r2SCAN+rVV10 gives BaZn(BO3)F (P-6) a volumetric mass density of 4.95 g/cm^3, a formation energy with respect to competing phases of 8 meV/atom and a cohesive energy of 5.66 eV per atom. r2SCAN+rVV10 predicts that melt-quenched amorphous ZnO-In2O3-Al2O3 (molar ratio 65.8:26.2:8.1) (remark: a learned potential made the glass) has a specific mass of 5.80 g/cm^3. hybrid DFT (HSE06) gives LaPtSbO6 (P-31c, No. 163) a volumetric mass density of 7.352 g/cm^3, a mean nearest-neighbour distance of 2.045 angstrom, an a-axis lattice constant of 5.261 angstrom and a c-axis length of 10.40 angstrom. rev-vdW-DF2 predicts that Bi2PTe3I2Br (Cm, No. 8) has a volumetric mass density of 6.10 g/cm^3 and a formation energy with respect to competing phases of 48 meV/atom.